## Na3VS4 in #217
r2SCAN+rVV10 results
unit cell volume: 339.0 Å³
number of formula units Z: 2

## Nb4Ru4CN3 in P-1
PET-MAD-S 1.6 (machine-learned potential) results
cell volume: 289.4 Å³
number of atoms in the cell: 24

## SrCdF4 in #123
vdW-DF results
unit-cell volume (6 atoms): 95.74 Å³

## SnSi7 in #6
r²SCAN results
unit-cell volume: 173.5 Å³
number of formula units Z: 1

## Hg2MgSTe2 in I-4m2
r²SCAN results
unit-cell volume (12 atoms): 379.5 Å³

## BeMo2O4 in #62
r2SCAN+U results
volume of the conventional unit cell (Z = 4): 303.0 Å³
volume per atom: 10.82 Å³

## bunsenite (NiO)
PBE results
remark: doubtful
cell volume V: 72.03 Å³
number of formula units Z: 4

## chalcopyrite GaAlAs2
r²SCAN results
unit cell volume: 365.0 Å³
number of atoms in the cell: 16
volume per atom: 22.81 Å³

## NaGaHfTe4 in #8
SevenNet-0 (machine-learned potential) results
unit cell volume (Z = 2): 449.1 Å³

## Al2GeGa5 in P3m1
r²SCAN results
conventional cell volume (Z = 1): 175.0 Å³

## Cs2(SH)I in #11
r2SCAN+rVV10 results
unit cell volume (Z = 2): 342.4 Å³

## In6P3AsSb2 in #156
r²SCAN results
volume of the conventional unit cell (Z = 1): 350.9 Å³